{"formula": "Ga24Al7BN32", "sg": "P1", "xc": "r2SCANh", "theoretical band gap with spin-orbit coupling [eV]": 3.70, "density [g/cm³]": 5.53, "energy above competing phases [meV/atom]": 36}
{"formula": "KCuBr3", "sg": "P21/c", "xc": "r2SCAN+U+rVV10", "volume [Å³ per atom]": 27.2}
{"formula": "TaW7", "sg": "P4/mmm", "xc": "r²SCAN", "volume [Å³ per atom]": 16.2}
{"formula": "Cu(110) contact on LaYO3(001)", "xc": "r2SCAN+rVV10 with HSE06 band edges", "remark": "this method failed a lab check: a barrier's change between two metals on one substrate", "electron barrier [eV]": 2.82, "hole barrier [eV]": 3.53}
{"formula": "K2PdF4", "sg": "C2/m", "case": "at 300 K", "xc": "r²SCAN", "cubic forces at classical thermal displacements percent of harmonic": 24, "four phonon percent of heat carrying phonons scattering": 19, "tunnelling percent of conductivity": 14}
{"formula": "Ba3CdPu2O9", "sg": "P321", "xc": "r2SCAN+U", "volume [Å³ per atom]": 16.2}
{"formula": "Mg2Ti7O15", "sg": "P21/m", "xc": "r2SCAN+U", "nearest neighbours (Ti–O) [Å]": 1.82, "nearest neighbours (Mg–O) [Å]": 2.00}
{"formula": "AcMnGeO5", "sg": "C2/c", "xc": "r2SCAN+U", "energy above hull [meV/atom]": 0.0, "density [g/cm³]": 6.78, "formation energy with spin-orbit coupling [eV/atom]": -2.642}
{"formula": "Ca2Pt2In", "sg": "C2/c", "xc": "r²SCAN", "states at the Fermi level [per eV per atom]": 0.32}
{"formula": "grossite (calcium dialuminate)", "case": "(110) facet, terminated by a half layer of O over Al and CaO2, from the bulk band edges", "xc": "r²SCAN", "surface electron affinity [eV]": 1.61}
{"formula": "CuPdPtSe4", "sg": "Imma", "xc": "r²SCAN", "reflectance (450 nm) [%]": 48, "reflectance (550 nm) [%]": 52, "reflectance (633 nm) [%]": 48, "reflectance (650 nm) [%]": 48}
{"formula": "Cs2LiAuCl6", "sg": "I4/mmm", "xc": "r2SCAN+rVV10", "electron effective mass [electron masses]": 3.90}
{"formula": "C10H11Cl4CuN3", "sg": "P-1", "xc": "r2SCAN+rVV10", "distance to the next valence band of its spin [eV]": 0.20}
{"formula": "ordered CaI1.5Br0.5", "sg": "P-3m1", "xc": "r2SCAN+rVV10", "electron effective mass [electron masses]": 0.94}
{"formula": "CdInAsS", "sg": "R3m", "xc": "r2SCAN with spin–orbit coupling", "remark": "The undoped crystal's own electrons and holes change the coefficient by 10 μV/K or more up to 10¹⁸ per cm³ at 600 K and up to 10¹⁹ at 900 K, and the second set's often at heavier doping and lower temperature too. Those values, of which some even have their sign reversed, hang on the gap, and on giving electrons and holes the same relaxation time. r2SCAN usually makes a gap too narrow. HSE06 gives these bands a gap of 0.80 eV", "undoped Seebeck coefficient with scattering by density of states (300 K) [μV/K]": -774, "undoped Seebeck coefficient with scattering by density of states (600 K) [μV/K]": -396, "undoped Seebeck coefficient with scattering by density of states (900 K) [μV/K]": -262}
{"formula": "Sc3S4", "sg": "I4/mmm", "case": "+0.8% biaxial strain in the (100) plane", "xc": "PBEsol", "electron-phonon coupling constant λ": 0.257, "electrons' mean free path at 300 K [nm]": 9.554}
{"formula": "KLiPb2Br6", "sg": "R3", "xc": "r2SCAN+rVV10", "electron effective mass [electron masses]": 0.96}
{"formula": "V5Mo4Ni", "sg": "P4/mmm", "xc": "r²SCAN", "site moments (Ni) [μB]": 0.39}
{"formula": "Ca2Co2Ir3B4", "sg": "Fmmm", "xc": "r²SCAN", "states at Fermi level with spin-orbit coupling [per eV per atom]": 0.49, "cohesive energy with spin-orbit coupling [eV/atom]": 5.72}
{"formula": "boron subphosphide (B6P)", "sg": "R-3m", "case": "S_P", "xc": "r2SCAN with HSE06 band edges", "unpaired electrons (charge +1)": 0.00, "unpaired electrons (charge 0)": 1, "unpaired electrons (charge -1)": 0.00}
{"formula": "Ba3SrS", "sg": "Pm-3m", "xc": "r2SCAN+rVV10", "mean Bader basin volume (Ba) [Å³]": 45.2, "mean Bader basin volume (Sr) [Å³]": 82.7, "mean Bader basin volume (S) [Å³]": 37.2}
{"formula": "InSbTe3", "sg": "P21/m", "xc": "r2SCAN with spin–orbit coupling", "remark": "The undoped crystal's own electrons and holes change the coefficient by 10 μV/K or more up to 10²⁰ per cm³ at 300 K, up to 10²¹ at 600 K and up to 10²¹ at 900 K, and the second set's often at heavier doping and lower temperature too. Those values, of which some even have their sign reversed, hang on the overlap, and on giving electrons and holes the same relaxation time. r2SCAN can close a real gap. HSE06 gives these bands no gap", "undoped Seebeck coefficient (best conducting, 300 K) [μV/K]": 2, "undoped Seebeck coefficient (best conducting, 600 K) [μV/K]": -31, "undoped Seebeck coefficient (best conducting, 900 K) [μV/K]": -41, "undoped Seebeck coefficient (second, 300 K) [μV/K]": -8, "undoped Seebeck coefficient (second, 600 K) [μV/K]": -43, "undoped Seebeck coefficient (second, 900 K) [μV/K]": -74}
{"formula": "La4N2Te2S", "sg": "C2/m", "case": "at T = 300 K", "xc": "r2SCAN+rVV10", "median free path (heat carriers) [nm]": 19, "median speed (heat carriers) [km/s]": 2.0, "median lifetime (heat carriers) [ps]": 11}
{"formula": "Sc3RhInGa2Ge2", "sg": "Amm2", "xc": "r²SCAN", "shear modulus [GPa]": 65.9, "Young's modulus [GPa]": 164, "Poisson ratio": 0.24, "density [g/cm³]": 6.51, "hydrostatic bulk modulus [GPa]": 106, "universal anisotropy index": 0.17}
{"formula": "Al4SiGe3O14", "sg": "R-3m", "xc": "r²SCAN", "lowest optical phonon at the zone centre (negative if imaginary) [cm⁻¹]": -249.8, "mean electronic relative permittivity": 3.627, "long-wavelength refractive index (mean over directions)": 1.905, "birefringence (extraordinary less ordinary index)": 0.022}
{"formula": "Cu8SeO3", "sg": "F-43m", "xc": "r2SCAN+D4", "remark": "doubtful", "mean electronic relative permittivity": 8.152, "long-wavelength refractive index (mean over directions)": 2.855}
{"formula": "C10H16AgF6N4P", "sg": "C2/c", "xc": "r2SCAN+rVV10 shifted to the HSE06 gap", "refractive index at 589 nm (at 7° from c)": 1.62, "refractive index at 589 nm (nearly perpendicular to the bc plane)": 1.71, "refractive index at 589 nm (along b)": 1.72}
{"formula": "AgInP2Se6", "sg": "P-31c", "case": "Br_Se, in the growth limit that most favours this defect", "xc": "r2SCAN+rVV10 with HSE06 band edges", "formation energy with Fermi level in mid gap [eV]": 1.17}
{"formula": "YPdSn2", "sg": "P4/nmm", "xc": "r²SCAN", "states at the Fermi level per eV per atom of its element (Y 4d)": 0.42, "states at the Fermi level per eV per atom of its element (Pd 4d)": 0.15, "states at the Fermi level per eV per atom of its element (Sn 5s)": 0.050, "states at the Fermi level per eV per atom of its element (Sn 5p)": 0.22}
{"formula": "CaPtO3", "sg": "R-3", "xc": "r²SCAN", "energy above hull [meV/atom]": 76, "cohesive energy [eV/atom]": 4.97, "density [g/cm³]": 7.38, "formation energy with spin-orbit coupling [eV/atom]": -1.737}
{"formula": "Ca2AuSi", "sg": "R3m", "xc": "r2SCAN+rVV10", "theoretical layer band gap [eV]": 0.00}
{"formula": "Ni2Rh2Zn3", "sg": "C2/m", "xc": "r²SCAN", "bulk modulus [GPa]": 185}